Simulation summary

antiperovskite Sr3BiN by the study of doping limits (r²SCAN+rVV10, against HSE06's band edges) -> n-type doping limit below the conduction band minimum -0.93 eV, E_F − E_V at the p-type doping limit 0.05 eV, higher of the two doping limits, each measured into the gap from its band edge 0.05 eV
3C-GaP by the study of doping limits (r²SCAN, against HSE06's band edges) -> n-type doping limit below the conduction band minimum -0.14 eV, E_F − E_V at the p-type doping limit -0.82 eV, lower of the n-type and p-type doping limits -0.82 eV
CuZn2InSe4 in I-42m by the study of doping limits (r²SCAN, against HSE06's band edges) -> n-type doping limit below the conduction band minimum 0.17 eV, E_F − E_V at the p-type doping limit 0.29 eV, lower of the n-type and p-type doping limits 0.17 eV
chalcopyrite MgSnAs2 in I-42d by the study of doping limits (r²SCAN, against HSE06's band edges) -> n-type doping limit below the conduction band minimum -0.32 eV, E_F − E_V at the p-type doping limit 0.36 eV
Zn2VN3 in Cmc21 by the study of doping limits (r²SCAN, against HSE06's band edges) -> n-type doping limit below the conduction band minimum -0.44 eV, E_F − E_V at the p-type doping limit 1.07 eV